r2SCAN+SOC gives free carriers (electrons) in C₂₆H₃₂N₄O₈Zn [P1̄] a Seebeck coefficient (1e+18 cm⁻³ doping, 900 K) of -742 uV/K, a Seebeck coefficient (1e+19 cm⁻³ doping, 900 K) of -544 uV/K, a Seebeck coefficient (1e+20 cm⁻³ doping, 900 K) of -345 uV/K and a Seebeck coefficient (1e+21 cm⁻³ doping, 900 K) of -138 uV/K.

r2SCAN+SOC predicts that free holes in YHSe [P6̄m2] has a Seebeck coefficient (1e+18 cm⁻³ doping, 900 K) of 498 uV/K, a Seebeck coefficient (1e+19 cm⁻³ doping, 900 K) of 304 uV/K and a Seebeck coefficient (1e+20 cm⁻³ doping, 900 K) of 135 uV/K.

r2SCAN+SOC predicts that free carriers (electrons) in ordered GeTe₀.₅Se₀.₅ [Pm] (remark: The undoped crystal's own electrons and holes change the coefficient by 10 μV/K or more up to 10¹⁸ per cm³ at 300 K, up to 10¹⁹ at 600 K and up to 10²⁰ at 900 K, and the second set's often at heavier doping and lower temperature too. Those values, of which some even have their sign reversed, hang on the gap, and on giving electrons and holes the same relaxation time. r2SCAN usually makes a gap too narrow. HSE06 gives these bands a gap of 0.11 eV) has a Seebeck coefficient (1e+18 cm⁻³ doping, 900 K) of 47 uV/K, a Seebeck coefficient (1e+19 cm⁻³ doping, 900 K) of 6 uV/K, a Seebeck coefficient (1e+20 cm⁻³ doping, 900 K) of -159 uV/K and a Seebeck coefficient (1e+21 cm⁻³ doping, 900 K) of -106 uV/K.

HSE06+SOC predicts that free holes in gallium aluminum oxide (GaAlO₃) [R32] has a Seebeck coefficient (1e+18 cm⁻³ doping, 900 K) of 870 uV/K, a Seebeck coefficient (1e+19 cm⁻³ doping, 900 K) of 672 uV/K, a Seebeck coefficient (1e+20 cm⁻³ doping, 900 K) of 474 uV/K and a Seebeck coefficient (1e+21 cm⁻³ doping, 900 K) of 278 uV/K.

HSE06+SOC gives free carriers (electrons) in barium aluminum phosphide (Ba₃Al₂P₄) [C2/c] a Seebeck coefficient (1e+18 cm⁻³ doping, 900 K) of -693 uV/K, a Seebeck coefficient (1e+19 cm⁻³ doping, 900 K) of -495 uV/K, a Seebeck coefficient (1e+20 cm⁻³ doping, 900 K) of -299 uV/K and a Seebeck coefficient (1e+21 cm⁻³ doping, 900 K) of -113 uV/K.

r2SCAN+SOC gives free carriers (electrons) in intermetallic LiSrBi [Pnma] (remark: The undoped crystal's own electrons and holes change the coefficient by 10 μV/K or more up to 10¹⁸ per cm³ at 600 K and up to 10¹⁹ at 900 K, and the second set's often at heavier doping and lower temperature too. Those values hang on the gap, and on giving electrons and holes the same relaxation time. r2SCAN usually makes a gap too narrow) a Seebeck coefficient (1e+18 cm⁻³ doping, 900 K) of -7 uV/K, a Seebeck coefficient (1e+19 cm⁻³ doping, 900 K) of -317 uV/K, a Seebeck coefficient (1e+20 cm⁻³ doping, 900 K) of -269 uV/K and a Seebeck coefficient (1e+21 cm⁻³ doping, 900 K) of -105 uV/K.

r2SCAN+SOC gives free holes in barium copper antimonide (BaCuSb) [P6₃/mmc] (remark: The undoped crystal's own electrons and holes change the coefficient by 10 μV/K or more up to 10²⁰ per cm³ at 300 K, up to 10²⁰ at 600 K and up to 10²⁰ at 900 K, and the second set's often at heavier doping and lower temperature too. Those values, of which some even have their sign reversed, hang on the overlap, and on giving electrons and holes the same relaxation time. r2SCAN can close a real gap. HSE06 gives these bands no gap) a Seebeck coefficient (1e+19 cm⁻³ doping, 900 K) of 7 uV/K, a Seebeck coefficient (1e+20 cm⁻³ doping, 900 K) of 37 uV/K and a Seebeck coefficient (1e+21 cm⁻³ doping, 900 K) of 58 uV/K.

r2SCAN+SOC gives electrons in AgAlTeS [Cc] a Seebeck coefficient (1e+18 cm⁻³ doping, 900 K) of -429 uV/K, a Seebeck coefficient (1e+19 cm⁻³ doping, 900 K) of -239 uV/K and a Seebeck coefficient (1e+20 cm⁻³ doping, 900 K) of -105 uV/K.

r2SCAN+SOC gives holes in Ba4Au2AsP [P2/m] (remark: The undoped crystal's own electrons and holes change the coefficient by 10 μV/K or more up to 10¹⁹ per cm³ at 600 K and up to 10²⁰ at 900 K, and the second set's often at heavier doping and lower temperature too. Those values, of which some even have their sign reversed, hang on the gap, and on giving electrons and holes the same relaxation time. r2SCAN usually makes a gap too narrow. HSE06 gives these bands a gap of 0.93 eV) a Seebeck coefficient (1e+18 cm⁻³ doping, 900 K) of -395 uV/K, a Seebeck coefficient (1e+19 cm⁻³ doping, 900 K) of -318 uV/K, a Seebeck coefficient (1e+20 cm⁻³ doping, 900 K) of 381 uV/K and a Seebeck coefficient (1e+21 cm⁻³ doping, 900 K) of 280 uV/K.

HSE06+SOC predicts that free carriers (electrons) in barium zinc oxide (BaZnO₂) [P3₁21] has a Seebeck coefficient (1e+18 cm⁻³ doping, 900 K) of -516 uV/K, a Seebeck coefficient (1e+19 cm⁻³ doping, 900 K) of -320 uV/K and a Seebeck coefficient (1e+20 cm⁻³ doping, 900 K) of -141 uV/K.

r2SCAN+SOC predicts that free holes in lead tin telluride (PbSn₃Te₄) [Cmmm] (remark: The undoped crystal's own electrons and holes change the coefficient by 10 μV/K or more up to 10¹⁸ per cm³ at 300 K, up to 10¹⁹ at 600 K and up to 10²⁰ at 900 K, and the second set's often at heavier doping and lower temperature too. Those values hang on the gap, and on giving electrons and holes the same relaxation time. r2SCAN usually makes a gap too narrow. HSE06 gives these bands a gap of 0.05 eV) has a Seebeck coefficient (1e+18 cm⁻³ doping, 900 K) of 72 uV/K, a Seebeck coefficient (1e+19 cm⁻³ doping, 900 K) of 112 uV/K, a Seebeck coefficient (1e+20 cm⁻³ doping, 900 K) of 210 uV/K and a Seebeck coefficient (1e+21 cm⁻³ doping, 900 K) of 93 uV/K.

r2SCAN+SOC predicts that free carriers (electrons) in barium tantalum sulfide (Ba₃Ta₂S₈) [P2/m] (remark: The undoped crystal's own electrons and holes change the coefficient by 10 μV/K or more up to 10¹⁸ per cm³ at 900 K, and the second set's often at heavier doping and lower temperature too. Those values hang on the gap, and on giving electrons and holes the same relaxation time. r2SCAN usually makes a gap too narrow. HSE06 gives these bands a gap of 1.36 eV) has a Seebeck coefficient (1e+18 cm⁻³ doping, 900 K) of -499 uV/K, a Seebeck coefficient (1e+19 cm⁻³ doping, 900 K) of -362 uV/K, a Seebeck coefficient (1e+20 cm⁻³ doping, 900 K) of -176 uV/K and a Seebeck coefficient (1e+21 cm⁻³ doping, 900 K) of -29 uV/K.